| compound | symmetry | system | functional | lowest zone-centre optic mode frequency (negative when imaginary) [cm^-1] | average lattice thermal conductivity at room temperature [W/m·K] | κ<sub>L</sub> (⊥ c, 300 K) [W/m·K] | κ<sub>L</sub> along the c axis at room temperature [W/m·K] | mean κ<sub>lat</sub> of the monoisotopic crystal at room temperature [W/m·K] |
|---|---|---|---|---|---|---|---|---|
| gallium aluminum nitride GaAl<sub>3</sub>N<sub>4</sub> | P-43m | +0.75% biaxial strain parallel to (001) | r²SCAN | 242.3 | 122.5 | 122.6 | 122.1 | 128.3 |